Within DFT-r2SCAN, CuPd4V [Pmmm] is found to have a magnetic transition temperature (MFA) of 552 K, a θ_CW of -451 K and a spin-wave bandwidth of 228 meV.
Within DFT-r2SCAN, SrAlP2O8 [P-3m1] is found to have a magnetic transition temperature (MFA) of 141 K, a θ_CW of 141 K and a spin-wave bandwidth of 733 meV.
Within DFT-r2SCAN, FePtAl2 [P4/mmm] is found to have a magnetic transition temperature (MFA) of 611 K, a θ_CW of 611 K and a spin-wave bandwidth of 295 meV.
Within DFT-r2SCAN, NbAg2F8 [C2/m] is found to have a magnetic transition temperature (MFA) of 219 K and a θ_CW of 218 K.
MnMg14SrO16 [Pmmm] was studied in DFT-r2SCAN, where its magnetic transition temperature (MFA) equals 176 K and its θ_CW equals -171 K.
Within DFT-r2SCAN, CrV5 [Cmmm] is found to have a magnetic transition temperature (MFA) of 482 K and a θ_CW of -531 K.
Pt5Ti4Sc [P4/mmm] was studied in DFT-r2SCAN, where its magnetic transition temperature (MFA) equals 356 K and its θ_CW equals 282 K.
Within DFT-r2SCAN, InCo2Hf2 [Immm] is found to have a magnetic transition temperature (MFA) of 561 K, a θ_CW of 561 K and a spin-wave bandwidth of 759 meV.
Within r2SCAN+U, NiLaF5 [C2/c] is found to have a magnetic transition temperature (MFA) of 44 K, a θ_CW of -45 K, a spin-wave bandwidth of 12 meV and a spin-wave velocity v_sw (maximum) of 6.9 km/s.